Calculated properties

triclinic Zr₃Mn₂Ni₄ intermetallic (P1̄) by r2SCAN meta-GGA => Drude plasma frequency 2.67 eV, RMS Fermi velocity 2.21 ×10⁵ m/s, λ × ρ0 17.8 ×10⁻¹⁶ Ω m², plasma frequency along the direction where it is lowest 2.56 eV, highest plasma frequency ωp in any direction 2.81 eV, ρλ product along the best axis 15.9 ×10⁻¹⁶ Ω m²
SmNiGa2 (Cmmm) by r2SCAN meta-GGA => interband part of Im ε(ω) at a photon energy of 0.5 eV 36, interband part of Im ε(ω) at a photon energy of 0.75 eV 30, interband part of Im ε(ω) at a photon energy of 1 eV 24, interband part of Im ε(ω) at a photon energy of 1.25 eV 22, interband part of Im ε(ω) at a photon energy of 1.5 eV 18, interband part of Im ε(ω) at a photon energy of 2 eV 12